{"compound": "orthorhombic Cl6K2V", "space_group": "Immm", "method": "r2SCAN+U+rVV10", "V quadrupolar coupling constant C_Q (absolute value) [MHz]": 12.1, "highest ν_NQR(V) [MHz]": 2.59}
{"compound": "hexagonal AsTe3V3", "space_group": "P63/m", "method": "r2SCAN", "As quadrupolar coupling constant C_Q (absolute value) [MHz]": 17.2, "highest ν_NQR(As) [MHz]": 8.61, "electric field gradient V_zz at Te [×10²¹ V/m²]": -9.50, "quadrupole asymmetry parameter for tellurium": 0.70}